DFT results

According to PBEsol+DMFT, Ir5Cr (#65) (fixed CrCu5 cell) has an electronic heat capacity coefficient of 13.068 mJ/(mol K²).